| crystal | space group | system | functional | remark | polycrystalline transverse sound velocity [km s⁻¹] | Debye temperature from elastic wave velocities [K] |
|---|---|---|---|---|---|---|
| WPd2Pt6 | Immm | - | PET-OMAD-S (machine-learned potential) | - | 2.088 | 284.1 |
| Co<sub>2</sub>Fe<sub>2</sub>MnSc | Imm2 | - | MACE-MPA-0 (machine-learned potential) | - | 2.893 | 405.3 |
| ScInGe<sub>2</sub>O<sub>7</sub> | C2 | keeping the YScGe<sub>2</sub>O<sub>7</sub> lattice | DFT (PBEsol) | - | 3.258 | 461.6 |
| In<sub>5</sub>N<sub>2</sub>PAs<sub>2</sub> | Imm2 | - | DFT (PBEsol) | - | 2.329 | 278.2 |
| GaB2N2P | I-4m2 | - | vdW-DF2 | - | 4.887 | 745.5 |
| GaAl<sub>3</sub>Mn<sub>16</sub>Ti<sub>4</sub> | P-43m | - | PET-OMat-S (machine-learned potential) | - | 3.134 | 453.1 |
| GaIr<sub>5</sub>NiFe<sub>5</sub> | P1 | - | PET-OMat-S (machine-learned potential) | not the ground state | 2.948 | 417.2 |
| Eu<sub>2</sub>Zn<sub>2</sub>GeSn | P-6m2 | - | HSE12s | doubtful: it relaxed to a cell whose proportions differ from the given one's by over 8% | 2.267 | 250.3 |
| Ge<sub>3</sub>Si<sub>5</sub>C<sub>8</sub> | P3m1 | - | DFT (PBEsol) | - | 6.303 | 931.8 |
| Al<sub>4</sub>GaP<sub>5</sub> | I-4 | - | DFT (PBEsol) | - | 4.169 | 505.5 |
| CoW<sub>2</sub>Ta<sub>2</sub> | I4/mmm | - | DFT (r2SCAN) | not the ground state | 2.530 | 335.8 |
| Co<sub>4</sub>Fe<sub>4</sub>SiGe<sub>3</sub> | Cc | - | PET-OMat-S (machine-learned potential) | - | 2.607 | 384.1 |
| MgCdZn2Te4 | Amm2 | - | DFT (PBEsol) | - | 1.804 | 192.2 |
| SnSi4C5 | P3m1 | - | DFT (r2SCAN) | - | 6.210 | 904.7 |
| SnCe<sub>2</sub>LaO | P4/mmm | - | DFT (PBEsol) | - | 2.400 | 278.8 |
| CaBaSi<sub>4</sub> | C222<sub>1</sub> | - | MACE-MPA-0 (machine-learned potential) | - | 2.421 | 282.9 |
| Pt<sub>2</sub>K<sub>4</sub>Se<sub>3</sub>S | C2 | - | DFT (PBEsol) | - | 1.797 | 202.0 |
| In3GaAlAs5 | Cm | - | DFT (r2SCAN) | - | 2.583 | 288.6 |
| In5P4As | I-4m2 | - | DFT (r2SCAN) | - | 2.616 | 292.1 |
| Li<sub>4</sub>Cs<sub>2</sub>Br<sub>5</sub>Cl | I-42m | - | DFT (PBEsol) | - | 1.560 | 170.7 |
| ZnCdHg2SeTe3 | Pmm2 | - | PET-OMat-S (machine-learned potential) | - | 1.528 | 158.5 |
| KBiIn2I5Cl | P1 | - | DFT (PBEsol) | - | 0.650 | 62.78 |
| AgK<sub>2</sub>Rb<sub>3</sub>O<sub>2</sub>Te | P-4m2 | - | DFT (PBEsol) | - | 1.692 | 178.0 |
| Fe<sub>2</sub>Zr<sub>2</sub>Sc<sub>2</sub>SiGe<sub>3</sub> | Cm | - | MACE-MPA-0 (machine-learned potential) | - | 3.286 | 424.9 |
| AlIn2GaS2Se4 | P1 | - | DFT (PBEsol) | - | 1.888 | 211.8 |
| PbHgBeSe<sub>4</sub> | Aem2 | - | MACE-MPA-0 (machine-learned potential) | - | 1.197 | 130.9 |